Calculated properties

MnLi2F6 (No. 136)
functional: Boltzmann equation in r2SCAN+U
wave-like tunneling fraction of the lattice thermal conductivity at 300 K from the Boltzmann transport equation with r2SCAN+U: 13.67 %
mean relative phonon linewidth at 300 K (BTE, r2SCAN+U): 4.87 %

MnTeO3 (No. 62)
functional: Boltzmann equation in r2SCAN+U
wave-like tunneling fraction of the lattice thermal conductivity at 300 K from the Boltzmann transport equation with r2SCAN+U: 19.00 %
mean relative phonon linewidth at 300 K (BTE, r2SCAN+U): 4.30 %